First-principles data

Within r2SCAN+rVV10, KGaO2 (R-3m, no. 166) is found to have a unit cell volume (hexagonal axes, 12 atoms) of 143.2 Å³. Within HSE06+D3, AgGaSe2 (P-4m2) is found to have a unit cell volume of 95.64 Å³, a number of formula units Z of 1 and a volume per atom of 23.91 Å³. ZrAg4As3 (Cmcm) was studied in r2SCAN+rVV10, where its unit cell volume equals 584.3 Å³ and its number of formula units Z equals 4. Zr3FeB7 (Cmcm) was studied in DFT-r2SCAN, where its unit cell volume equals 440.0 Å³ and its number of atoms in the cell equals 44. Within DFT-PBEsol, 2H-ZnSe is found to have a unit cell volume of 89.30 Å³ and a number of atoms in the cell of 4. AuI (P63mc, no. 186) was studied in DFT (LDA), where its unit cell volume (4 atoms) equals 127.4 Å³. Within PET-MAD-S 1.6 (machine-learned potential), BaSr3Cl8 (Pm-3m) is found to have a unit cell volume of 354.7 Å³ and a number of atoms in the cell of 12. Within MACE-MPA-0 (machine-learned potential), Li4Co4PAs3 (Amm2, no. 38) is found to have a unit cell volume of 345.6 Å³ and a number of atoms in the cell of 24. Nb7B2 (P4/m) was studied in DFT-r2SCAN, where its unit cell volume equals 546.1 Å³, its number of formula units Z equals 4 and its volume per atom equals 15.17 Å³. Ti4PAsBiSb (P2/m, no. 10) was studied in DFT-HSE06, where its unit cell volume equals 150.7 Å³, its number of formula units Z equals 1 and its volume per atom equals 18.84 Å³. Within DFT-PBEsol, SrCaAgAs (F-43m, no. 216) is found to have a unit cell volume of 402.5 Å³ and a number of atoms in the cell of 16. Within DFT-PBEsol, Ag2LiAsTe4 (I-4, no. 82) is found to have a unit cell volume of 477.7 Å³ and a number of formula units Z of 2. Within DFT-r2SCAN, Hf3Au2N2 (P3m1, no. 156) is found to have a unit cell volume of 105.9 Å³ and a number of formula units Z of 1. Within PET-OMAD-S (machine-learned potential), Be12Ta (I4/mmm) is found to have a unit cell volume of 222.1 Å³ and a number of atoms in the cell of 26. TiGeCSi (P3m1, no. 156) was studied in DFT-PBEsol, where its unit cell volume equals 62.87 Å³ and its number of atoms in the cell equals 4. A15 V3Si (Pm-3n, no. 223) was studied in AM05, where its unit cell volume (Z = 2) equals 100.7 Å³ and its volume per atom equals 12.58 Å³.